1. Sc3GaAl2N6 (Cm), +1.6% uniaxial strain along [001]: BLYP calculated E<sub>g</sub>^dir 2.927 eV
2. Y<sub>3</sub>Ni/amorphous HfO<sub>2</sub>: r2SCAN (remark: a learned potential made the glass) separated-electrode WF 3.044 eV
3. strontium manganese bismuth oxide Sr<sub>2</sub>Mn<sub>3</sub>Bi<sub>2</sub>O<sub>2</sub> (I4/mmm): r2SCAN bulk modulus K 56 GPa
4. aluminum telluride Al<sub>2</sub>Te<sub>3</sub> (Cc), carriers: holes: full matrix elements in PBEsol, on HSE06's bands hole mobility μ<sub>h</sub> (full matrix elements) 100 cm2/V·s